At the r²SCAN+rVV10 level, Pm-3m YPd3(110) on R-3m LiRhO2(10-14) (remark: this method failed a lab check: work of separation) shows an interface separation energy of 2.39 J/m². At the r²SCAN+rVV10 level, Im-3m Li(110) on C2/m TaTe2(20-1) shows an interface separation energy of 1.37 J/m², a minimum interfacial distance of 2.59 Å and a contact potential difference of -1.67 eV. At the r²SCAN+rVV10 level, NiSi(001) (Pnma) on top of ZrTe₅(010) (Cmcm) shows an interface separation energy of 0.69 J/m², a minimum interfacial distance of 2.48 Å and a contact potential difference of 0.18 eV. According to r²SCAN+rVV10, Pn-3m Ag2O(110) on I-42d CuInSe2(110) has an interface separation energy of 1.08 J/m², a minimum interfacial distance of 2.05 Å and a potential step due to the interface dipole of 0.0325 eV. According to r²SCAN+rVV10, Hf₃AlN(021) (Cmcm) on top of ZrC(100) (Fm-3m) has an interface separation energy of 3.08 J/m², a minimum interfacial distance of 2.12 Å and a contact potential difference of 0.02 eV. According to r²SCAN+rVV10, In(110) (I4/mmm) on top of SrS(100) (Fm-3m) (remark: this method failed a lab check: work of separation) has an interface separation energy of 0.438 J/m². At the r²SCAN+rVV10 level, Mg₂Si(110) (Fm-3m) on top of KAgO(101) (I4/mmm) shows an interface separation energy of 1.33 J/m², a minimum interfacial distance of 1.87 Å and a potential step due to the interface dipole of 2.47 eV. At the r²SCAN+rVV10 level, the CuAu(101)/Si-terminated La₂SiO₅(010) interface (remark: this method failed a lab check: a work of adhesion's change between two substrates) shows a work of interfacial separation per unit area of 0.88 J/m², a work of adhesion W_ad (at most 2γ_metal) of 0.88 J/m² and an equilibrium wetting angle θ_eq of 112 degrees. At the r²SCAN+rVV10 level, InP(110) (F-43m) on top of Cs₂PbCl₆(110) (Fm-3m) shows an interface separation energy of 0.78 J/m², a minimum interfacial distance of 2.10 Å and a potential step due to the interface dipole of -0.53 eV. According to r²SCAN+rVV10, the Be(0001)/MoSi₂(101) interface has a work of interfacial separation per unit area of 2.90 J/m², a work of adhesion W_ad (at most 2γ_metal) of 2.90 J/m², an equilibrium wetting angle θ_eq of 63 degrees and an interfacial distance of 1.74 Å. At the r²SCAN+rVV10 level, Pnma Co2Si(100) on Im-3m W(110), fit 2 shows an interface separation energy of 5.57 J/m², a minimum interfacial distance of 2.31 Å and a contact potential difference of -0.906 eV. According to r²SCAN+rVV10, F-43m BN(100) on Fd-3m Gd2Ti2O7(100) has an interface separation energy of 3.09 J/m², a minimum interfacial distance of 1.43 Å and a potential step due to the interface dipole of 3.11 eV. According to r²SCAN+rVV10, P-4m2 CdZnTe2(100) [zincblende (110)] on Fm-3m CaF2(110) has an interface separation energy of 0.267 J/m², a minimum interfacial distance of 2.24 Å and a potential step due to the interface dipole of 1.14 eV. According to r²SCAN+rVV10, MnO₂(110) (P4₂/mnm) on top of PtGeSe(010) (Pca2₁) has an interface separation energy of 1.38 J/m², a minimum interfacial distance of 2.40 Å and a potential step due to the interface dipole of 1.42 eV. At the r²SCAN+rVV10 level, PtCoO₂(01-12) (R-3m) on top of LaOS(110) (Cmce) (remark: this method failed a lab check: work of separation) shows an interface separation energy of 1.19 J/m². According to r²SCAN+rVV10, MoP₂(010) (Cmc2₁) on top of Pt₂Si(101) (I4/mmm) has an interface separation energy of 1.77 J/m², a minimum interfacial distance of 2.24 Å and a contact potential difference of -0.122 eV. According to r²SCAN+rVV10, Ti₂N(210) (P4₂/mnm) on top of LaRu₂(111) (Fd-3m) has an interface separation energy of 3.26 J/m² and a minimum interfacial distance of 2.01 Å. At the r²SCAN+rVV10 level, P4/mmm TiAlN2(001) [rock salt (100)] on P6222 NbSi2(0001) shows an interface separation energy of 3.33 J/m², a minimum interfacial distance of 2.39 Å and a contact potential difference of -2.52 eV. At the r²SCAN+rVV10 level, CdCl₂(0001) (R-3m) on top of La₂O₃(0001) (P-3m1), lattice match 3 shows an interface separation energy of 0.244 J/m², a minimum interfacial distance of 3.12 Å and a potential step due to the interface dipole of -0.0645 eV. According to r²SCAN+rVV10, C2/m AlNbO4(110) on Pnnm RuSb2(010) has an interface separation energy of 0.566 J/m², a minimum interfacial distance of 2.93 Å and a potential step due to the interface dipole of 0.388 eV. At the r²SCAN+rVV10 level, WO₃(001) (P4/nmm) on top of Sb₂S₃(100) (Pnma) shows an interface separation energy of 0.165 J/m², a minimum interfacial distance of 2.75 Å and a potential step due to the interface dipole of 0.645 eV. According to r²SCAN+rVV10, the Ni(111)/LiNbO₃(11−20) interface (remark: this method failed a lab check: a work of adhesion's change between two substrates) has a work of interfacial separation per unit area of 1.34 J/m², a work of adhesion W_ad (at most 2γ_metal) of 1.34 J/m² and an equilibrium wetting angle θ_eq of 117 degrees. According to r²SCAN+rVV10, MgAl₂C₂(0001) (P-3m1) on top of Ge(111) (Fd-3m) has an interface separation energy of 1.50 J/m², a minimum interfacial distance of 2.08 Å and a potential step due to the interface dipole of -1.55 eV. At the r²SCAN+rVV10 level, K₂PtS₂(001) (Immm) on top of TiO₂(101) (I4₁/amd) shows an interface separation energy of 0.48 J/m², a minimum interfacial distance of 2.63 Å and a potential step due to the interface dipole of -2.83 eV.